Computed values

Task: estimate the PBE+D3 result for PbSnCl₆ in R3, no. 146.
Answer: volume of the unit cell (hexagonal axes) 723.2 Å³ and number of formula units Z 3

Task: estimate the r2SCAN meta-GGA result for TaNb₃Au in Cm, no. 8.
Answer: unit cell volume 179.0 Å³ and number of formula units Z 2

Q: What does r2SCAN meta-GGA give for NbRuSi₂ in Pbam, no. 55?
A: The unit-cell volume is 686.4 Å³ and the number of atoms in the cell is 48.

Task: estimate the r2SCAN meta-GGA result for Sr3AlO4F in I4/mcm.
Answer: unit-cell volume (Z = 4) 511.1 Å³

Task: estimate the r²SCAN+rVV10 result for Lu2Cd3S6 in C2/m.
Answer: unit cell volume 482.7 Å³, number of atoms in the cell 22 and volume per atom 21.94 Å³

Q: What does HSE06 hybrid DFT give for Ca₂GeSe₃ in P-3m1, no. 164?
A: The cell volume (Z = 1) is 150.7 Å³.

Task: estimate the r2SCAN meta-GGA result for AlTiTaO6 in P42nm.
Answer: unit cell volume 186.1 Å³, number of formula units Z 2 and volume per atom 10.34 Å³

Task: estimate the GFN1-xTB (tight binding) result for TiGe₃C₄ in P3m1, no. 156.
Answer: conventional cell volume (Z = 1) 97.52 Å³ and volume per atom 12.19 Å³

Q: What does DFT (PBE) give for MgZnO₂ in P3m1, no. 156?
A: The unit cell volume is 48.99 Å³, the number of formula units Z is 1 and the volume per atom is 12.25 Å³.

Q: What does optB88-vdW give for FeB-type manganese monoboride in Pnma, no. 62?
A: The cell volume V (8 atoms) is 66.88 Å³.

Task: estimate the DFT-LDA result for NbNi₃ in Pm-3n, no. 223.
Answer: unit-cell volume (Z = 2) 94.55 Å³

Task: estimate the DFT (PBE) result for Mn₂GaAl₂Si in P4mm, no. 99.
Answer: volume of the conventional unit cell 86.98 Å³, number of formula units Z 1 and volume per atom 14.50 Å³

Task: estimate the r2SCAN meta-GGA result for Nb₂GaN in P6₃/mmc, no. 194.
Answer: unit cell volume 110.6 Å³ and number of atoms in the cell 8

Q: What does DFT (PBE) give for rhombohedral bismuth ferrite?
A: The unit cell volume (hexagonal axes) is 384.0 Å³ and the number of atoms in the cell is 30.

Task: estimate the DFT (PBE) result for Li₈Te₃O in Pm-3m, no. 221.
Answer: unit cell volume (12 atoms) 224.7 Å³

Q: What does MACE-MPA-0 (machine-learned potential) give for CuPt-ordered InGaAs₂?
A: The unit-cell volume (hexagonal axes) is 321.9 Å³ and the number of formula units Z is 3.

Q: What does r²SCAN+U give for MgNi₇Sn₈(BO₃)₁₆ in R-3, no. 148?
A: The unit cell volume (hexagonal axes) is 2275 Å³ and the number of formula units Z is 3.

Task: estimate the r2SCAN meta-GGA result for Hg₆S₂Te₃Se in P1, no. 1.
Answer: unit-cell volume (12 atoms) 373.3 Å³

Q: What does DFT (PBEsol) give for ZrAuGa₂ in P4/mmm, no. 123?
A: The cell volume V is 68.33 Å³ and the number of formula units Z is 1.

Task: estimate the HSE06 hybrid DFT result for Li₂PtSb in F-43m, no. 216.
Answer: volume of the unit cell 248.5 Å³ and number of atoms in the cell 16

Q: What does r2SCAN meta-GGA give for Mn₂Fe₃Ga₃ in Cm, no. 8?
A: The unit cell volume is 210.1 Å³, the number of atoms in the cell is 16 and the volume per atom is 13.13 Å³.

Q: What does DFT (PBEsol) give for LuScNi₂B₈ in Amm2, no. 38?
A: The unit cell volume (24 atoms) is 211.2 Å³.

Task: estimate the r²SCAN+rVV10 result for Hg₃O₂(SO₄) (mercuric subsulfate) in P-1, no. 2.
Answer: unit cell volume (Z = 2) 282.4 Å³

Q: What does rev-vdW-DF2 give for TaSn₂PtS₈ in P2/m, no. 10?
A: The unit-cell volume (12 atoms) is 255.9 Å³.

Q: What does HSE06 hybrid DFT give for IrNi6Au in P4/mmm?
A: The volume of the unit cell is 101.5 Å³, the number of atoms in the cell is 8 and the volume per atom is 12.69 Å³.

Q: What does r2SCAN meta-GGA give for Na₂Li₂Ca₄SbAsP₂ in Pm, no. 6?
A: The unit cell volume (12 atoms) is 317.2 Å³.

Task: estimate the r2SCAN meta-GGA result for Zr₇W₂Ge₂C₈ in P6₃/mmc, no. 194.
Answer: cell volume 514.5 Å³, number of atoms in the cell 38 and volume per atom 13.54 Å³

Task: estimate the r2SCAN meta-GGA result for SbO(PO₄) in P2₁2₁2₁, no. 19.
Answer: unit cell volume (28 atoms) 372.1 Å³

Task: estimate the rev-vdW-DF2 result for CsNaS in P6₃/mmc, no. 194.
Answer: cell volume V 190.4 Å³, number of atoms in the cell 6 and volume per atom 31.74 Å³

Task: estimate the HSE06 hybrid DFT result for Na₃YCu₂Se₄ in P2₁/m, no. 11.
Answer: unit-cell volume 436.4 Å³ and number of atoms in the cell 20

Task: estimate the optB86b-vdW result for samarium aluminate perovskite.
Answer: unit cell volume 210.8 Å³, number of formula units Z 4 and volume per atom 10.54 Å³

Q: What does DFT (PBE) give for In₄Sb₃As in P-43m, no. 215?
A: The unit cell volume is 278.1 Å³ and the number of formula units Z is 1.